cubic K2LiAlF6 in Fm-3m / DD-RSH-CAM / calculated minimum direct energy gap less the fundamental gap with the dielectric-dependent range-separated hybrid DD-RSH-CAM: 0.00 eV
CdAlSbTe in Pmn21 / DD-RSH-CAM with spin-orbit coupling / calculated minimum direct energy gap less the fundamental gap with the dielectric-dependent range-separated hybrid DD-RSH-CAM: 0.00 eV
NaInSe2 in I-42d / DD-RSH-CAM with spin-orbit coupling / calculated minimum direct energy gap less the fundamental gap with the dielectric-dependent range-separated hybrid DD-RSH-CAM: 0.00 eV
ZrOTe in P4/nmm / DD-RSH-CAM with spin-orbit coupling / calculated minimum direct energy gap less the fundamental gap with the dielectric-dependent range-separated hybrid DD-RSH-CAM: 0.15 eV
ZnIn2SnO6 in Ibca / DD-RSH-CAM with spin-orbit coupling / calculated minimum direct energy gap less the fundamental gap with the dielectric-dependent range-separated hybrid DD-RSH-CAM: 0.00 eV